BiY4AsTe2 (P2/m, #10); r2SCAN+rVV10; average QTAIM charge of Y: 1.70 e; average QTAIM charge of Bi: -1.78 e; average QTAIM charge of As: -2.05 e; average QTAIM charge of Te: -1.49 e
C38H38O2 (P-1, #2); r2SCAN+rVV10; average QTAIM charge of C: 0.03 e; average QTAIM charge of H: 0.03 e; average QTAIM charge of O: -1.17 e
SnIn3Ir (C2/m, #12); DFT-r2SCAN; average QTAIM charge of Ir: -1.37 e; average QTAIM charge of In: 0.38 e; average QTAIM charge of Sn: 0.24 e
Pt4NiV3 (Pmmm, #47); DFT-r2SCAN; average QTAIM charge of V: 1.21 e; average QTAIM charge of Ni: 0.09 e; average QTAIM charge of Pt: -0.93 e
Sr(VO)2(PO4)2·4H2O (Cc, #9); r2SCAN+U; average QTAIM charge of Sr: 1.72 e; average QTAIM charge of V: 2.19 e; average QTAIM charge of H: 0.64 e; average QTAIM charge of P: 3.88 e; average QTAIM charge of O: -1.35 e
C12H8O3 (P-1, #2); r2SCAN+rVV10; average QTAIM charge of C: 0.24 e; average QTAIM charge of H: 0.08 e; average QTAIM charge of O: -1.18 e
Ca2YMg9 (R-3m); DFT-r2SCAN; average QTAIM charge of Ca: 1.27 e; average QTAIM charge of Y: 1.32 e; average QTAIM charge of Mg: -0.11 e
VHf3P4 (P3m1, #156); DFT-r2SCAN; average QTAIM charge of Hf: 1.78 e; average QTAIM charge of V: 1.22 e; average QTAIM charge of P: -1.64 e
Cd2Sc2C (R-3m, #166); DFT-r2SCAN; average QTAIM charge of Sc: 1.59 e; average QTAIM charge of Cd: -0.45 e; average QTAIM charge of C: -2.26 e
TiPd8Zn2 (C2/m); DFT-r2SCAN; average QTAIM charge of Ti: 1.60 e; average QTAIM charge of Pd: -0.33 e; average QTAIM charge of Zn: 0.51 e
AgTiZr2N (P4/mmm, #123); DFT-r2SCAN; average QTAIM charge of Zr: 1.44 e; average QTAIM charge of Ti: 1.10 e; average QTAIM charge of Ag: -1.88 e; average QTAIM charge of N: -2.10 e
InAgCa (Pnma, #62); DFT-r2SCAN; average QTAIM charge of Ca: 1.38 e; average QTAIM charge of Ag: -1.01 e; average QTAIM charge of In: -0.38 e